Computed values

| compound | symmetry | system | method | electron effective mass [m₀] |
|---|---|---|---|---|
| CaMg₂Sb₂ | P-3m1 | uniaxial strain ε = +1.2% along [1-100] | DFT-PBE | 0.30 |